fcc Cu(111)/orthorhombic LaAsTe(101) stack by r2SCAN+rVV10 with HSE06 band edges (remark: this method failed a lab check: a barrier's change between two metals on one substrate) → barrier height ΦBn 0.130 eV
orthorhombic C4VW3 (Amm2) by PBEsol → lowest Γ-point phonon frequency excluding acoustic modes (imaginary reported as negative) 171.2 cm⁻¹, λe-ph 0.411, mean free path of electrons at 300 K 6.497 nm